First-principles data

| compound | symmetry | method | result |
|---|---|---|---|
| Na2HgBrCl3 | Amm2 | DFT-PBEsol | unit-cell volume (14 atoms) 361.9 Å³ |
| Lu2MnSe4 | Fd-3m | r2SCAN+rVV10 | cell volume 1462 Å³; number of formula units Z 8; volume per atom 26.11 Å³ |
| tantalum(II) oxide | Pm-3m | DFT-PBEsol | cell volume 73.62 Å³; number of atoms in the cell 6 |
| Li2CaMo2N4 (lithium calcium molybdenum nitride) | R-3m | DFT (r2SCAN) | conventional cell volume (hexagonal axes) 264.9 Å³; number of formula units Z 3; volume per atom 9.810 Å³ |
| Hf5Fe4Ag | P4/mmm | DFT (r2SCAN) | unit-cell volume (Z = 1) 163.7 Å³ |
| PdTiS2 (palladium titanium sulfide) | P-3m1 | r2SCAN+rVV10 | unit cell volume 62.48 Å³; number of atoms in the cell 4 |
| Ag2GaAlS4 (silver gallium aluminum sulfide) | I-4 | r2SCANh | unit cell volume 341.4 Å³; number of formula units Z 2 |
| ReSbOF9 | P21/c | r2SCAN+rVV10 | volume of the conventional unit cell (Z = 4) 636.0 Å³ |